DFT results

crystal	symmetry	functional	cell volume (hexagonal axes, 96 atoms) [Å³]	volume per atom [Å³]
rhombohedral Pb3CoSn12Te16	R3m	r²SCAN+rVV10	3029	31.55